MnCu4S5 (I-4, #82), (001)-plane biaxial strain: -1% | PBEsol+DMFT | γ: 21.40 mJ/(mol K²)